Simulation summary

With GFN1-xTB (tight binding), we obtain for rhombohedral ordered AlP₀.₂As₀.₈ (space group R3̄m, No. 166) a volume of the conventional unit cell (hexagonal axes, 30 atoms) of 499.0 Å³ and a volume per atom of 16.63 Å³. With HSE12, we obtain for orthorhombic LuNi₄Sn (space group Cmmm, No. 65) a volume of the conventional unit cell (12 atoms) of 176.7 Å³ and a volume per atom of 14.72 Å³. Calculations on HfSn2 (space group Cmcm) with MACE-MPA-0 (machine-learned potential) yield a volume of the conventional unit cell of 270.9 Å³ and a number of formula units Z of 4. Calculations on Cs2SrCd2S4 (space group C2/m) with SevenNet-l3i5 (machine-learned potential) yield a volume of the conventional unit cell of 569.4 Å³ and a number of formula units Z of 2. Calculations on monoclinic C₄H₂O₄N₂ (space group P2₁/c, No. 14) with r2SCAN+rVV10 yield a volume of the conventional unit cell (24 atoms) of 226.6 Å³. Calculations on KMnI3 (space group P63/mmc) with PW91+U yield a volume of the conventional unit cell of 410.0 Å³ and a number of formula units Z of 2. With N12, we obtain for orthorhombic Cr₄Hf₂MoTa (space group Pmmm, No. 47) a volume of the conventional unit cell (Z = 1) of 118.8 Å³. Calculations on cubic magnesium telluride (space group F4̄3m, No. 216) with GGA-PBEsol yield a volume of the conventional unit cell (Z = 4) of 266.9 Å³. Calculations on tetragonal LaLiO₆Ru₂ (space group P4/mmm, No. 123) with PET-OMat-S (machine-learned potential) yield a volume of the conventional unit cell of 121.2 Å³ and a number of atoms in the cell of 10. Calculations on tetragonal As₂Fr₂O₈Th (space group I4₁/amd, No. 141) with r²SCAN yield a volume of the conventional unit cell of 1023 Å³ and a number of formula units Z of 4. Calculations on TiMo11 (space group Cmmm) with MACE-MPA-0 (machine-learned potential) yield a volume of the conventional unit cell (24 atoms) of 376.8 Å³. Calculations on Co2GeSi (space group P21) with GGA-PBE yield a volume of the conventional unit cell (8 atoms) of 93.23 Å³.